Ho3Rh3Ga8 in Immm
functional: r²SCAN with the coupling to phonons
γ (r2SCAN): 29.43 mJ/(mol K²)

Ba12Pt5Ag in C2/m
functional: r²SCAN with the coupling to phonons
γ (r2SCAN): 26.51 mJ/(mol K²)